Computed values

Crystal & Symmetry & Functional & Lowest ω_opt(Γ) (< 0 if imaginary) [1/cm] \\
\hline
GeNTi2 & R-3m, No. 166 & DFT-PBEsol & 123.3 \\